Calculated properties

gamma-Y2Si2O7, Si vacancy defect by r2SCAN with HSE06 band edges → transition level ε(+/0) measured from the VBM 2.19 eV, transition level ε(+/0) measured down from the CBM 4.53 eV, transition level ε(0/2−) measured from the VBM 2.52 eV, transition level ε(0/2−) measured down from the CBM 4.21 eV, transition level ε(3−/4−) measured from the VBM 3.90 eV, transition level ε(3−/4−) measured down from the CBM 2.83 eV
ZnPt3O6 in Cmmm, Zn vacancy defect by r2SCAN with HSE06 band edges (remark: further charges may be stable) → transition level ε(0/−) measured from the VBM 0.05 eV, transition level ε(0/−) measured down from the CBM 1.18 eV, transition level ε(−/2−) measured from the VBM 0.19 eV, transition level ε(−/2−) measured down from the CBM 1.04 eV
HgZnS2 in Cm, S self-interstitial by r2SCAN with HSE06 band edges (remark: further charges may be stable) → transition level ε(2+/0) measured from the VBM 0.69 eV, transition level ε(2+/0) measured down from the CBM 0.83 eV
3R-CuRhO2, Cu self-interstitial by r2SCAN with HSE06 band edges → transition level ε(+/0) measured from the VBM 2.19 eV, transition level ε(+/0) measured down from the CBM 0.06 eV
SrSnTeO6 in P312, Sn antisite on the Te site by hybrid DFT (HSE06) → transition level ε(−/2−) measured from the VBM 2.10 eV, transition level ε(−/2−) measured down from the CBM 2.50 eV
InGaZnO4 in P2/m, complex formed by a Ga vacancy defect and H in an interstitial position, an ordered alloy by DFT (r2SCAN) (remark: the host may rearrange around v_Ga–H_i(+1)) → transition level ε(+/2−) measured from the VBM 0.29 eV
Lu2SiO5 in P2_1/c, Zr dopant on a Lu site, site 4e at 0.36 0.14 0.01 by hybrid DFT (HSE06) → transition level ε(+/0) measured from the VBM 5.08 eV, transition level ε(+/0) measured down from the CBM 1.27 eV
amorphous La40O60, N in an interstitial position, mean over sites by hybrid DFT (HSE06) (remark: this method failed its lab check; a learned potential made the glass) → transition level ε(+/3−) measured from the VBM 2.51 eV, transition level ε(+/3−) measured down from the CBM 2.28 eV
olivine-type Ca2GeO4, Ge self-interstitial by r2SCAN with HSE06 band edges (remark: further charges may be stable) → transition level ε(4+/2+) measured from the VBM 1.75 eV, transition level ε(4+/2+) measured down from the CBM 3.71 eV, transition level ε(2+/+) measured from the VBM 3.35 eV, transition level ε(2+/+) measured down from the CBM 2.11 eV, transition level ε(+/0) measured from the VBM 3.80 eV, transition level ε(+/0) measured down from the CBM 1.66 eV
Si2ON2 in Cmc21, O on N's site by r2SCAN with HSE06 band edges (remark: further charges may be stable) → transition level ε(+/−) measured from the VBM 4.59 eV, transition level ε(+/−) measured down from the CBM 2.02 eV
cristobalite-type BAsO4 in I-4, C on O's site by r2SCAN with HSE06 band edges (remark: further charges may be stable) → transition level ε(0/2−) measured from the VBM 4.85 eV, transition level ε(0/2−) measured down from the CBM 2.01 eV
cubic double perovskite Ba2YTaO6, N dopant on an O site by hybrid DFT (HSE06) (remark: The perfect crystal gains by a distortion that a defect or a carrier set off in another calculation, so it is probably unstable at 0 K, and these numbers are for the undistorted form) → transition level ε(3+/2+) measured from the VBM 0.83 eV, transition level ε(3+/2+) measured down from the CBM 4.13 eV, transition level ε(0/−) measured from the VBM 1.84 eV, transition level ε(0/−) measured down from the CBM 3.12 eV
BaTe2 in I4/mcm, O dopant on a Te site by hybrid DFT (HSE06) → transition level ε(0/2−) measured from the VBM 0.95 eV, transition level ε(0/2−) measured down from the CBM 0.17 eV
CdZn4Se5 in R3m, Cr on Zn's site, site 3a at 0 0 0.8 by hybrid DFT (HSE06) → transition level ε(+/0) measured from the VBM 0.22 eV, transition level ε(+/0) measured down from the CBM 1.68 eV, transition level ε(0/−) measured from the VBM 1.88 eV, transition level ε(0/−) measured down from the CBM 0.02 eV
C-type Y2O3, C in an interstitial position by r2SCAN with HSE06 band edges → transition level ε(2+/+) measured from the VBM 3.00 eV, transition level ε(2+/+) measured down from the CBM 2.65 eV, transition level ε(+/0) measured from the VBM 3.55 eV, transition level ε(+/0) measured down from the CBM 2.10 eV, transition level ε(0/−) measured from the VBM 3.72 eV, transition level ε(0/−) measured down from the CBM 1.93 eV
SrSnO3 in Imma, Sm dopant on a Sr site by r2SCAN with HSE06 band edges (remark: further charges may be stable; The perfect crystal gains by a distortion that a defect or a carrier set off in another calculation, so it is probably unstable at 0 K, and these numbers are for the undistorted form; 4f levels left out) → transition level ε(+/0) measured from the VBM 3.45 eV, transition level ε(+/0) measured down from the CBM 0.02 eV
ferroelectric orthorhombic HfO2, complex formed by an Al dopant on a Hf site and a F dopant on an O site by DFT (r2SCAN) → transition level ε(+/0) measured from the VBM 0.01 eV, transition level ε(0/2−) measured from the VBM 4.74 eV
Zr2ON2 in P1, H in an interstitial position by hybrid DFT (HSE06) → transition level ε(+/−) measured from the VBM 2.08 eV, transition level ε(+/−) measured down from the CBM 0.57 eV
NaLuS2 in R-3m, N dopant on a S site by hybrid DFT (HSE06) → transition level ε(0/−) measured from the VBM 0.75 eV, transition level ε(0/−) measured down from the CBM 2.53 eV
rock-salt SrTe in Fm-3m, Te vacancy defect by r2SCAN+rVV10 with HSE06 band edges (remark: further charges may be stable) → transition level ε(2+/+) measured from the VBM 1.01 eV, transition level ε(2+/+) measured down from the CBM 1.43 eV, transition level ε(+/0) measured from the VBM 2.05 eV, transition level ε(+/0) measured down from the CBM 0.40 eV
CaC2O4 in Pmna, N dopant on an O site, site 8i at 0.18 0.05 0.39 by r2SCAN with HSE06 band edges → transition level ε(+/0) measured from the VBM 2.60 eV, transition level ε(+/0) measured down from the CBM 2.33 eV, transition level ε(0/−) measured from the VBM 3.06 eV, transition level ε(0/−) measured down from the CBM 1.87 eV
WMoSe4 in P-6m2, Mo self-interstitial by hybrid DFT (HSE06) (remark: further charges may be stable) → transition level ε(+/0) measured from the VBM 1.36 eV, transition level ε(+/0) measured down from the CBM 0.07 eV
MgInAlTe4 in I-4, H in an interstitial position by r2SCAN+rVV10 with HSE06 band edges → transition level ε(+/−) measured from the VBM 1.16 eV, transition level ε(+/−) measured down from the CBM 1.02 eV
monoclinic ZrO2 in P21/c, Ta on Zr's site next to a vacancy of Zr by PBE0 (remark: the host may rearrange around Ta_Zr–v_Zr(0)) → transition level ε(0/3−) measured from the VBM 2.21 eV